DFT results

[r2SCAN+rVV10] C15H12AgN3O3S (space group P-1): EFG Vzz (Ag) = -16.4 ×10²¹ V/m², ηQ(Ag) = 0.18, EFG Vzz (S) = -21.2 ×10²¹ V/m², ηQ(S) = 0.88, S quadrupolar coupling constant CQ (absolute value) = 35.6 MHz, highest S NQR frequency = 20.0 MHz
[DD-RSH-CAM] MgCd2Se2S (space group Cmc21), Mg vacancy (remark: further charges may be stable): (2+/4+) level relative to the valence band maximum = 0.29 eV, (2+/4+) level's depth below the conduction band minimum = 2.84 eV, (0/2+) level relative to the valence band maximum = 1.25 eV, (0/2+) level's depth below the conduction band minimum = 1.88 eV, (2−/0) level relative to the valence band maximum = 1.58 eV, (2−/0) level's depth below the conduction band minimum = 1.55 eV
[r2SCAN] Pt3SrP (space group P4mm): ε2 at 3 eV excluding the intraband (Drude) term = 10, ε2 at 5 eV excluding the intraband (Drude) term = 5.7
[r2SCAN] AgAlS2 (silver aluminum disulfide) (space group P3m1): stiffness coefficient c11 = 136 GPa, stiffness coefficient c12 = 54.0 GPa, stiffness coefficient c13 = 50.3 GPa, stiffness coefficient c33 = 189 GPa, stiffness coefficient c44 = 21.0 GPa, stiffness coefficient c14 = -1.8 GPa
[r2SCAN+rVV10 and r2SCAN] ordered Sn0.25Ge0.75Se (space group Pm) (remark: signs depend on the cell's orientation): piezo constant e31 = 0.15 C/m2, piezo constant e32 = 0.15 C/m2, piezo constant e33 = 0.38 C/m2, piezo constant e35 = 0.00 C/m2
[r2SCAN] Ga4ZnSr2Ge3 (space group P-4m2): electronic density of states at the Fermi level N(EF) = 0.23 per eV per atom
[r2SCAN] Zn2Rh2Ba (space group I4/mmm), (100) facet, 4.5 Å thick film: electron work function = 3.4 eV
[r2SCAN with HSE06 band edges] Sn2O(SO4) (ditin(II) oxide sulfate) (space group P-421c), N dopant on an O site (N_O), 8e site at (0.17, 0.19, 0.65), most favorable growth conditions for the defect (remark: further charges may be stable): defect formation energy at mid-gap = 2.07 eV
[r2SCAN] arsenopyrite-type RuSbTe (space group P21/c), temperature: 600 K: 50% thermal conductivity accumulation frequency = 67 cm^-1, 90% thermal conductivity accumulation frequency = 139 cm^-1
[HSE12s+SOC] W2N (ditungsten nitride) (space group P63/mmc): density of states N(E) averaged over approximately EF ± 0.2 eV = 0.396 states/eV per atom
[r2SCAN] Y2KCCl2 (space group P63/mmc): rms Fermi velocity = 4.85 10⁵ m/s, plasma frequency along the a axis = 3.45 eV, Drude plasma frequency for E ∥ b = 3.45 eV, unscreened plasma frequency along c = 0.80 eV
[r2SCAN] 21H-carborundum: square root of the c-axis mean-square displacement (MSD) of Si at 298 K = 0.051 Å, rms thermal displacement of Si atoms normal to the c axis at 298 K = 0.049 Å, square root of the c-axis mean-square displacement (MSD) of C at 298 K = 0.055 Å, rms thermal displacement of C atoms normal to the c axis at 298 K = 0.054 Å
[r2SCAN] Ga8RuU2 (space group P4/mmm): density = 9.23 g/cm3, signed distance to the hull of all other phases (positive above) = -5 meV atom⁻¹, atomisation energy per atom = 4.06 eV/atom, total DOS at the Fermi energy = 0.35 per eV per atom
[r2SCAN] Ga2VTa8 (space group C2/m): N_5d(EF) of Ta in states/(eV·Ta atom) = 0.78, N_3d(EF) of V in states/(eV·V atom) = 0.96, N_4s(EF) of Ga in states/(eV·Ga atom) = 0.054, N_4p(EF) of Ga in states/(eV·Ga atom) = 0.34
[r2SCAN+rVV10] N3H10PO2S (space group P-1): energy above hull (E_hull) = 0.0 meV atom⁻¹, atomisation energy per atom = 3.70 eV/atom, density = 1.54 g/cm3
[r2SCAN+rVV10] Y4SiSb2 (space group I-42d): N(EF) including spin-orbit coupling = 0.54 per eV per atom